We ran r2SCAN with HSE06 band edges on C_{O} in rock-salt MgO and found that its PL band width W(300 K) for hole capture by the -1 state is 0.71 eV. When F_{i} in cubic BaF2 in Fm-3m is calculated with r2SCAN with HSE06 band edges (remark: further charges may be stable), the full width at half maximum of the emission band at 300 K for electron capture at charge 0 is 0.64 eV. When Si_{i} in B-Ta2O5 in C2/c is calculated with HSE06, the PL band width W(300 K) for hole capture by the +3 state is 0.70 eV. We ran r2SCAN+rVV10 with HSE06 band edges on V_{Si} in monoclinic Sr2Si2Se5 in P21/c (site 4e at 0.49 0.02 0.69) (remark: further charges may be stable) and found that its PL band width W(300 K) for hole capture by the -1 state is 0.55 eV. We ran r2SCAN with HSE06 band edges on K_{Ba} in tetragonal InBa2O3F in P4/nmm (site 2c at 0.25 0.25 0.38) (remark: further charges may be stable) and found that its full width at half maximum of the emission band at 300 K for electron capture at charge 0 is 0.57 eV. When Cr_{Cu} in orthorhombic In2AuCuS4 in Fmm2 is calculated with r2SCAN with HSE06 band edges, the PL band width W(300 K) for hole capture by the 0 state is 0.26 eV. When As on Al's site in Al8SbAs7 in F-43m (site 16e at 0.13 0.13 0.13) is calculated with HSE06, the PL band width W(300 K) for hole capture by the 0 state is 0.23 eV. When Ni_{Mg} in rhombohedral CdMgO2 in R3m is calculated with r2SCAN with HSE06 band edges (remark: further charges may be stable), the PL band width W(300 K) for hole capture by the 0 state is 0.52 eV. We ran r2SCAN with HSE06 band edges on Mg_{i} in monoclinic ZnMg2S3 in Cc (remark: further charges may be stable) and found that its PL band width W(300 K) for hole capture by the 0 state is 0.47 eV. We ran r2SCAN with HSE06 band edges on N_{Se} in defect chalcopyrite Ga2ZnSe4 (remark: further charges may be stable) and found that its full width at half maximum of the emission band at 300 K for electron capture at charge 0 is 0.36 eV. We ran r2SCAN+rVV10 with HSE06 band edges on In on Sb's site in orthorhombic Sb2Se3 in Pnma (site 4c at 0.36 0.25 0.96) (remark: further charges may be stable) and found that its PL band width W(300 K) for hole capture by the -2 state is 0.30 eV. We ran r2SCAN+rVV10 with HSE06 band edges on Cd vacancy in Cd2SnSiAs4 in I-4 (site 2c at 0 0.5 0.25) (remark: further charges may be stable) and found that its full width at half maximum of the emission band at 300 K for electron capture at charge +2 is 0.29 eV. We ran r2SCAN with HSE06 band edges on F on O's site in Y2Mo3O12 in Pba2 (site 4c at 0.18 0.37 0.64) and found that its PL band width W(300 K) for hole capture by the 0 state is 0.76 eV. When S_{N} in trigonal Sm2O2CN2 in P-3m1 is calculated with r2SCAN with HSE06 band edges (remark: further charges may be stable), the PL band width W(300 K) for hole capture by the 0 state is 0.90 eV. We ran r2SCAN with HSE06 band edges on Nb_{Zr} in reidite (ZrSiO4) and found that its PL band width W(300 K) for hole capture by the 0 state is 0.64 eV. When F_{O} in monoclinic TaScSr2O6 in P21/c (site 4e at 0.2 0.01 0.26) is calculated with r2SCAN with HSE06 band edges (remark: further charges may be stable), the PL band width W(300 K) for hole capture by the 0 state is 0.70 eV.